DFT results

PBE+D3(BJ) gives a neutral Te monovacancy (site 4 of 7) in WMo3STe7 (space group Pm) (supercell size: 48 atoms) a D(E) averaged from about 0.4 eV below to about 0.4 eV above EF of 0.368 states/eV per atom.

PBEsol predicts that a (001) slab of HfZrSi2 (thickness t ≈ 12 Å (ordered-cell indices), Sc substitution at the outermost Zr sites) has a calculated band gap of 0.00 eV.